Q: What does r²SCAN+rVV10 give for Bi14Mo5O36 in C2?
A: The magnetic moment per formula unit is 0.00 μB.

Q: What does DFT (LDA) give for rhombohedral Mn3PO7 in R3m (remark: another spin order may be lower)?
A: The total magnetic moment is 12.00 μB per formula unit.

Task: estimate the DFT (LDA) result for cubic KAc2OsSe6 in Fm-3m.
Answer: magnetic moment per formula unit 0.00 μB

Task: estimate the r²SCAN+rVV10 result for monoclinic LiAsSe2 in Cc.
Answer: net magnetic moment 0.00 μB/formula unit

Task: estimate the DFT-PBE result for HfVS4 in C2/m.
Answer: magnetic moment 1.01 μB/formula unit

Q: What does hybrid DFT (HSE06) give for trigonal NbWTiO9 in P3m1 (remark: another spin order may be lower)?
A: The total spin moment per formula unit is 3.0 μB.

Q: What does DFT (r2SCAN) give for orthorhombic La3GdO4Cl4 in Pmm2?
A: The total spin moment per formula unit is 0.00 μB.

Q: What does DFT-PBE give for cubic LuScPdPt in F-43m?
A: The magnetic moment is 0.00 μB/formula unit.

Q: What does r²SCAN+rVV10 give for anduoite (RuAs2)?
A: The net magnetic moment is 0.00 μB per formula unit.

Task: estimate the DFT (r2SCAN) result for cubic FeRh2Cu in Fm-3m.
Answer: magnetic moment 0.00 μB/formula unit

Task: estimate the HSE12s result for monoclinic Fe2Co2Cu5Au3 in Cm (remark: another spin order may be lower).
Answer: net magnetic moment per f.u. 11.29 μ_B

Q: What does rev-vdW-DF2 give for tetragonal Ta4NbRe2Se2 in I4/mmm?
A: The total magnetic moment is 0.00 μB/formula unit.

Task: estimate the hybrid DFT (HSE06) result for orthorhombic CoPtCuAl3 in Pmm2 (remark: another spin order may be lower).
Answer: net moment per formula unit 2.03 μB

Task: estimate the DFT (r2SCAN) result for V5MnFe4 in P4/mmm (remark: doubtful; another spin order may be lower).
Answer: total magnetic moment 3.58 μB per formula unit

Q: What does r²SCAN+U give for monoclinic Cr3Am(BO3)4 in C2?
A: The magnetic moment is 15.0 μB per formula unit.

Q: What does hybrid DFT (HSE06) give for Al5As3S3 in Pmm2?
A: The net magnetic moment is 0.00 μB per formula unit.